Calculated properties

With DFT-r2SCAN, we obtain for Ti₅Nb [P-62m, No. 189] a volume of the unit cell (Z = 1) of 105.0 Å³.
With r2SCAN+SOC, we obtain for TiNbV₄ [F-43m, No. 216] a cell volume of 357.1 Å³ and a number of atoms in the cell of 24.